Simulation summary

r2SCAN+SOC run on tetragonal Ag₂CdSiSe₄ in I4̄2m, tetragonal, mobile holes (h⁺) (remark: The undoped crystal's own electrons and holes change the coefficient by 10 μV/K or more up to 10¹⁹ per cm³ at 900 K, and the second set's often at heavier doping and lower temperature too. Those values hang on the gap, and on giving electrons and holes the same relaxation time. r2SCAN usually makes a gap too narrow. HSE06 gives these bands a gap of 1.40 eV) finished: highest power factor over relaxation time (300 K) = 12 ×10¹⁰ W/(m K² s), highest power factor over relaxation time (600 K) = 31 ×10¹⁰ W/(m K² s), highest power factor over relaxation time (900 K) = 46 ×10¹⁰ W/(m K² s)
r2SCAN+SOC run on sulvanite-type Cu₃TaS₄, conduction electrons finished: highest power factor over relaxation time (300 K) = 16 ×10¹⁰ W/(m K² s), highest power factor over relaxation time (600 K) = 31 ×10¹⁰ W/(m K² s), highest power factor over relaxation time (900 K) = 37 ×10¹⁰ W/(m K² s)
r2SCAN+SOC run on monoclinic Zn₃Mo₂O₉ in P2₁/m, monoclinic, mobile holes (h⁺) finished: highest power factor over relaxation time (300 K) = 7.1 ×10¹⁰ W/(m K² s), highest power factor over relaxation time (600 K) = 12 ×10¹⁰ W/(m K² s), highest power factor over relaxation time (900 K) = 15 ×10¹⁰ W/(m K² s)
r2SCAN+SOC run on orthorhombic C₄H₁₄F₅InN₂ in Ibam, orthorhombic, mobile holes (h⁺) (remark: The holes are so heavy that they may hop rather than move in bands, which the calculation assumes) finished: highest power factor over relaxation time (300 K) = 10 ×10¹⁰ W/(m K² s), highest power factor over relaxation time (600 K) = 12 ×10¹⁰ W/(m K² s), highest power factor over relaxation time (900 K) = 11 ×10¹⁰ W/(m K² s)
r2SCAN+SOC run on tetragonal Cs₃ZnH₅ in I4/mcm, tetragonal, mobile holes (h⁺) finished: highest power factor over relaxation time (300 K) = 3.6 ×10¹⁰ W/(m K² s), highest power factor over relaxation time (600 K) = 9.7 ×10¹⁰ W/(m K² s), highest power factor over relaxation time (900 K) = 16 ×10¹⁰ W/(m K² s)
r2SCAN+SOC run on cubic HfRuIrAl in F4̄3m, cubic, conduction electrons (remark: The undoped crystal's own electrons and holes change the coefficient by 10 μV/K or more up to 10¹⁹ per cm³ at 300 K, up to 10²⁰ at 600 K and up to 10²⁰ at 900 K, and the second set's often at heavier doping and lower temperature too. Those values hang on the gap, and on giving electrons and holes the same relaxation time. HSE06 gives these bands a gap of 0.49 eV) finished: highest power factor over relaxation time (300 K) = 40 ×10¹⁰ W/(m K² s), highest power factor over relaxation time (600 K) = 79 ×10¹⁰ W/(m K² s), highest power factor over relaxation time (900 K) = 120 ×10¹⁰ W/(m K² s)
HSE06+SOC run on Bi2O2S in Pnnm, electrons finished: highest power factor over relaxation time (300 K) = 3.0 ×10¹⁰ W/(m K² s), highest power factor over relaxation time (600 K) = 10 ×10¹⁰ W/(m K² s), highest power factor over relaxation time (900 K) = 21 ×10¹⁰ W/(m K² s)
r2SCAN+SOC run on ilmenite-type TiSnO3 in R-3, electrons (remark: The undoped crystal's own electrons and holes change the coefficient by 10 μV/K or more up to 10¹⁸ per cm³ at 900 K, and the second set's often at heavier doping and lower temperature too. Those values hang on the gap, and on giving electrons and holes the same relaxation time. r2SCAN usually makes a gap too narrow. HSE06 gives these bands a gap of 1.88 eV) finished: highest power factor over relaxation time (300 K) = 32 ×10¹⁰ W/(m K² s), highest power factor over relaxation time (600 K) = 40 ×10¹⁰ W/(m K² s), highest power factor over relaxation time (900 K) = 44 ×10¹⁰ W/(m K² s)